Calculated properties

When Ti3Rh [Pm-3m] is calculated with r²SCAN, the unit cell volume is 63.72 Å³ and the number of atoms in the cell is 4.
When tetragonal Hg1 Mg1 S2 [I41/amd] is calculated with r²SCAN, the unit cell volume is 315.5 Å³ and the number of formula units Z is 4.
We ran r2SCAN+SOC on monoclinic Mo4 Ta1 Ti2 W2 [C2/m] and found that its unit cell volume is 287.5 Å³ and its number of atoms in the cell is 18.
We ran r²SCAN on tetragonal La3 Pd1 Zn2 [P4/mmm] and found that its unit cell volume (Z = 1) is 155.2 Å³.
When tetragonal SrHCl (strontium hydride chloride) [P4/nmm] is calculated with PET-OMAD-S (machine-learned potential), the unit cell volume (6 atoms) is 112.6 Å³ and the volume per atom is 18.77 Å³.
When rhombohedral Al2 Ga1 Lu1 O6 [R3m] is calculated with GGA-PBEsol, the unit cell volume (hexagonal axes, 30 atoms) is 315.5 Å³.
When TiMoPt2 [Pmma] is calculated with r²SCAN, the unit cell volume (16 atoms) is 247.0 Å³.
We ran GGA-PBEsol on Hf3Mn3Ru4Ir2 [P4/mmm] and found that its unit cell volume is 179.4 Å³, its number of atoms in the cell is 12 and its volume per atom is 14.95 Å³.
We ran r²SCAN on monoclinic Ca2 O6 Pd1 Zr1 [P21] and found that its unit cell volume (Z = 4) is 486.0 Å³.
We ran PET-OMat-S (machine-learned potential) on hexagonal As1 K1 Zn1 [P63/mmc] and found that its unit cell volume is 164.5 Å³ and its number of formula units Z is 2.
We ran r2SCAN+rVV10 on trigonal Ga1 Se3 Si1 [P-31m] and found that its unit cell volume is 230.8 Å³ and its number of formula units Z is 2.
We ran HSE03 on orthorhombic Ag1 Cu3 Li1 Zn4 [Imm2] and found that its unit cell volume is 250.2 Å³ and its number of formula units Z is 2.
We ran r²SCAN on V6IrSi [Pm-3] and found that its unit cell volume (8 atoms) is 105.1 Å³.
We ran r2SCAN+D4 on monoclinic Cl1 H6 I1 Si2 [Cm] and found that its unit cell volume (20 atoms) is 364.8 Å³.
When tetragonal Ni1 Pd1 Pt1 Zn1 [I-4m2] is calculated with r²SCAN, the unit cell volume is 108.3 Å³ and the number of formula units Z is 2.
When Ga4V2O11 [P21/c] is calculated with r²SCAN, the unit cell volume is 435.9 Å³ and the number of formula units Z is 2.
When Si3N4 [P-43m] is calculated with r²SCAN, the unit cell volume is 68.95 Å³, the number of atoms in the cell is 7 and the volume per atom is 9.850 Å³.
When orthorhombic As1 Ba2 P1 Zr2 [Imma] is calculated with GGA-PBEsol, the unit cell volume (24 atoms) is 737.8 Å³.
When cubic Ir1 Ti7 [Fm-3m] is calculated with rMS-RPBEl, the unit cell volume (32 atoms) is 531.3 Å³.
We ran MACE-MPA-0 (machine-learned potential) on tetragonal CeSi2 (cerium disilicide) [I41/amd] and found that its unit cell volume (12 atoms) is 236.7 Å³ and its volume per atom is 19.73 Å³.
When trigonal Al6 As3 N1 P2 [P3m1] is calculated with PET-OMat-S (machine-learned potential), the unit cell volume is 243.9 Å³ and the number of formula units Z is 1.
When tetragonal Al2 Hf1 Ti1 [P4/mmm] is calculated with r²SCAN, the unit cell volume is 69.43 Å³ and the number of formula units Z is 1.
We ran SevenNet-0 (machine-learned potential) on triclinic Na8 O8 Si1 Ti1 [P1] and found that its unit cell volume (18 atoms) is 250.0 Å³.
We ran r2SCAN+rVV10 on monoclinic Na1 O3 S2 [C2] and found that its unit cell volume is 387.6 Å³ and its number of atoms in the cell is 24.
When GeSbTe3 [R-3] is calculated with r2SCAN+rVV10, the unit cell volume (hexagonal axes, Z = 6) is 981.3 Å³.
We ran PET-MAD-S 1.6 (machine-learned potential) on rhombohedral Cs1 Pt2 Se3 [R-3m] and found that its unit cell volume (hexagonal axes) is 1034 Å³ and its number of atoms in the cell is 36.
We ran EAM (force field) on CuAu-type NiPt and found that its unit cell volume (Z = 1) is 25.22 Å³.
When cubic Al1 B3 N4 [P-43m] is calculated with GFN1-xTB (tight binding), the unit cell volume (8 atoms) is 57.88 Å³.
When rhombohedral Cs4 I12 Sn1 Zr1 [R-3m] is calculated with GGA-PBE, the unit cell volume (hexagonal axes) is 2612 Å³ and the number of atoms in the cell is 54.
We ran GGA-PBEsol on tetragonal Li2 Pt1 Si1 [P4/mmm] and found that its unit cell volume is 52.04 Å³, its number of formula units Z is 1 and its volume per atom is 13.01 Å³.
When SrCaCu [P21/m] is calculated with r²SCAN, the unit cell volume is 202.7 Å³, the number of formula units Z is 2 and the volume per atom is 33.79 Å³.
When tetragonal Be1 Li1 P1 [P4/nmm] is calculated with HSE, the unit cell volume is 77.34 Å³ and the number of atoms in the cell is 6.